DFT results

| compound | space group | system | method | 50% thermal conductivity accumulation frequency at 100 nm grain size [1/cm] | 90% thermal conductivity accumulation frequency at 100 nm grain size [1/cm] |
|---|---|---|---|---|---|
| AgF6Ni | P2_1/c, no. 14 | T = 300 K | r2SCAN+U | 71 | 164 |
| PKU-5 (Al4B6O15) | - | at 600 K | DFT-r2SCAN | 107 | 280 |
| CaCu3Ga2O12Ta2 | Pn-3, no. 201 | T = 300 K | DFT-r2SCAN | 78 | 241 |
| La3NOS2 | C2/m, no. 12 | T = 300 K | DFT-r2SCAN | 64 | 139 |
| FNa5O16Si4Tm4 | I-4, no. 82 | T = 300 K | DFT-r2SCAN | 56 | 226 |
| O5TaV | P4/n, no. 85 | T = 300 K | DFT-r2SCAN | 83 | 302 |
| B5IMg8N10 | Imma, no. 74 | T = 300 K | DFT-r2SCAN | 114 | 290 |
| AlMgNbOs | F-43m, no. 216 | T = 300 K | DFT-r2SCAN | 95 | 209 |
| KNaZnP2O7 | P21/c | at 300 K | DFT-r2SCAN | 50 | 220 |
| CF-type Al2CaO4 | - | T = 300 K | DFT-r2SCAN | 191 | 365 |
| spodiosite-type Ca2ClO4P | - | T = 300 K | DFT-r2SCAN | 89 | 240 |
| IrO6ScY | P-31c, no. 163 | T = 300 K | DFT-r2SCAN | 72 | 204 |